WSi2(001)/Au(111) interface / r2SCAN+rVV10 / separation work: 2.59 J/m² / interfacial work of adhesion (bounded above by 2γ of the metal): 2.45 J/m² / contact angle θ: 0 deg / interfacial spacing d: 2.06 angstrom
Sb2Te(0001) (P-3m1)/ZrO2(100) (Pca21) stack / r2SCAN+rVV10 (remark: this method failed a lab check: work of separation) / ideal work of separation (W_sep): 0.40 J/m²
K2Pt(111) (Fm-3m)/InGaSb2(100) (P-4m2) [zincblende (110)] stack / r2SCAN+rVV10 / ideal work of separation (W_sep): 0.462 J/m² / shortest nearest-neighbour distance across the interface: 2.56 angstrom / interfacial dipole: -2.25 eV
Im-3m Cs(111) on Fd-3m LiZn(111) / r2SCAN+rVV10 / ideal work of separation (W_sep): 0.374 J/m² / shortest nearest-neighbour distance across the interface: 3.57 angstrom / Φ(Cs) − Φ(LiZn): -0.957 eV
4H SiC(10-10)/ZrCl2(0001) (R3m) stack / r2SCAN+rVV10 / ideal work of separation (W_sep): 0.32 J/m² / shortest nearest-neighbour distance across the interface: 3.30 angstrom / interfacial dipole: 0.51 eV
Fm-3m KBr(100) on F-43m ErAuSn(110), fit 3 / r2SCAN+rVV10 / ideal work of separation (W_sep): 0.543 J/m² / shortest nearest-neighbour distance across the interface: 2.90 angstrom / interfacial dipole: -1.58 eV
MgV2O6(001) (C2/m)/SrMg2Sb2(0001) (P-3m1) stack / r2SCAN+rVV10 / ideal work of separation (W_sep): 1.25 J/m² / shortest nearest-neighbour distance across the interface: 1.99 angstrom / interfacial dipole: 0.26 eV
YZn(110) (Pm-3m)/HfB2(10-11) (P6/mmm) stack / r2SCAN+rVV10 / ideal work of separation (W_sep): 3.02 J/m² / shortest nearest-neighbour distance across the interface: 2.23 angstrom / Φ(YZn) − Φ(HfB2): -0.62 eV
MoO2(100) (P42/mnm)/Ir(111) (Fm-3m) stack / r2SCAN+rVV10 / ideal work of separation (W_sep): 2.39 J/m² / shortest nearest-neighbour distance across the interface: 2.04 angstrom / Φ(MoO2) − Φ(Ir): 0.59 eV
TaSb2(10-1) (C2/m)/ZrS2(0001) (P-3m1) stack / r2SCAN+rVV10 (remark: this method failed a lab check: work of separation) / ideal work of separation (W_sep): 0.28 J/m²
Fm-3m HfB12(111) on Fd-3m PrMg2(111) / r2SCAN+rVV10 / ideal work of separation (W_sep): 4.42 J/m² / shortest nearest-neighbour distance across the interface: 2.35 angstrom
ZrAl3(101) (I4/mmm)/BaTiO3(11-20) (R3m) stack / r2SCAN+rVV10 (remark: this method failed a lab check: work of separation) / ideal work of separation (W_sep): 1.68 J/m²
Tm(0001) (P63/mmc)/MgO(100) (Fm-3m) stack / r2SCAN+rVV10 (remark: this method failed a lab check: work of separation) / ideal work of separation (W_sep): 1.04 J/m²
SrP(10-10) (P-62m)/CuInSe2(110) (I-42d) stack / r2SCAN+rVV10 / ideal work of separation (W_sep): 1.31 J/m² / shortest nearest-neighbour distance across the interface: 2.27 angstrom / interfacial dipole: -1.90 eV
WSe2(0001) (P63/mmc)/SrTiO3(100) (Pm-3m) stack / r2SCAN+rVV10 / ideal work of separation (W_sep): 0.500 J/m² / shortest nearest-neighbour distance across the interface: 3.01 angstrom / interfacial dipole: -0.233 eV
LaTaO4(100) (P21/c)/BiFeO3(11-20) (R3c) stack / r2SCAN+rVV10 / ideal work of separation (W_sep): 1.47 J/m² / shortest nearest-neighbour distance across the interface: 2.24 angstrom / interfacial dipole: -0.52 eV
RbCl(100) (Fm-3m)/LuN(100) (Fm-3m) stack / r2SCAN+rVV10 / ideal work of separation (W_sep): 0.371 J/m² / shortest nearest-neighbour distance across the interface: 3.01 angstrom / interfacial dipole: -1.30 eV
IrO2(100) (P42/mnm)/Ti9Se2(010) (Pbam) stack / r2SCAN+rVV10 / ideal work of separation (W_sep): 4.85 J/m² / shortest nearest-neighbour distance across the interface: 1.82 angstrom / Φ(IrO2) − Φ(Ti9Se2): 2.11 eV
MnAs(10-11) (P63/mmc)/GaSe(0001) (P-6m2) stack / r2SCAN+rVV10 (remark: this method failed a lab check: work of separation) / ideal work of separation (W_sep): 0.325 J/m²
Ta2C(01−11)/W(110) interface / r2SCAN+rVV10 / separation work: 4.88 J/m² / interfacial work of adhesion (bounded above by 2γ of the metal): 4.88 J/m² / contact angle θ: 75.6 deg / interfacial spacing d: 2.01 angstrom
TiRe(110) (Pm-3m)/Al2O3(100) (C2/m) stack / r2SCAN+rVV10 (remark: this method failed a lab check: work of separation) / ideal work of separation (W_sep): 1.00 J/m²
Pb2ZrTiO6(110) (I4mm) [perovskite (100)]/SrMg2Sb2(0001) (P-3m1) stack / r2SCAN+rVV10 / ideal work of separation (W_sep): 1.29 J/m² / shortest nearest-neighbour distance across the interface: 2.05 angstrom / interfacial dipole: -0.92 eV
SrAg5(10-10) (P6/mmm)/ZrSi2(001) (Cmcm) stack / r2SCAN+rVV10 / ideal work of separation (W_sep): 1.80 J/m² / shortest nearest-neighbour distance across the interface: 2.44 angstrom / Φ(SrAg5) − Φ(ZrSi2): -0.229 eV
R-3m Bi2Se3(0001) on P42/mbc PdSe(110) / r2SCAN+rVV10 / ideal work of separation (W_sep): 0.18 J/m² / shortest nearest-neighbour distance across the interface: 3.03 angstrom / interfacial dipole: -0.16 eV
Ti(0001) (P63/mmc)/BN(0001) (P63/mmc) stack / r2SCAN+rVV10 (remark: this method failed a lab check: work of separation) / ideal work of separation (W_sep): 1.01 J/m²
Amm2 KNbO3(010) on P-4m2 CdZnTe2(100) [zincblende (110)] / r2SCAN+rVV10 / ideal work of separation (W_sep): 0.44 J/m² / shortest nearest-neighbour distance across the interface: 1.94 angstrom / interfacial dipole: -1.63 eV
SrAu2O4(110) (I41/a)/ZnSe(110) (F-43m) stack / r2SCAN+rVV10 / ideal work of separation (W_sep): 1.17 J/m² / shortest nearest-neighbour distance across the interface: 1.84 angstrom / interfacial dipole: -0.27 eV
ZrGeO4(001) (I41/a)/GeAsSe(001) (Pnna) stack / r2SCAN+rVV10 / ideal work of separation (W_sep): 0.492 J/m² / shortest nearest-neighbour distance across the interface: 2.99 angstrom / interfacial dipole: 0.735 eV
LaRh(010) (Cmcm)/ZrO2(111) (P21/c) stack / r2SCAN+rVV10 (remark: this method failed a lab check: work of separation) / ideal work of separation (W_sep): 1.12 J/m²
Bi2OS2(001) (P4/nmm)/Al5C3N(0001) (P63/mmc) stack / r2SCAN+rVV10 / ideal work of separation (W_sep): 0.54 J/m² / shortest nearest-neighbour distance across the interface: 2.66 angstrom / interfacial dipole: 0.07 eV
PrMg(110) (Pm-3m)/GeSe(001) (Pnma) stack / r2SCAN+rVV10 (remark: this method failed a lab check: work of separation) / ideal work of separation (W_sep): 1.99 J/m²
Ba3P2O8(01-15) (R-3m)/CdSe(10-10) (P63mc) stack / r2SCAN+rVV10 / ideal work of separation (W_sep): 0.48 J/m² / shortest nearest-neighbour distance across the interface: 2.27 angstrom / interfacial dipole: -1.01 eV